{"formula": "ZrSi2O6", "sg": "C2/c", "case": "point defect Co(Zr), in the growth that favours it most", "xc": "r2SCAN with HSE06 band edges", "remark": "further charges may be stable", "formation energy with Fermi level at valence band top (charge +1) [eV]": 1.76, "formation energy with Fermi level at valence band top (charge 0) [eV]": 2.27, "formation energy with Fermi level at valence band top (charge -1) [eV]": 4.39, "formation energy with Fermi level at valence band top (charge -2) [eV]": 8.32, "formation energy with Fermi level at valence band top (charge -3) [eV]": 15.11}
{"formula": "ordered In0.4Ga0.6N", "sg": "R3m", "xc": "PET-MAD-S 1.6 (machine-learned potential)", "bulk modulus [GPa]": 163}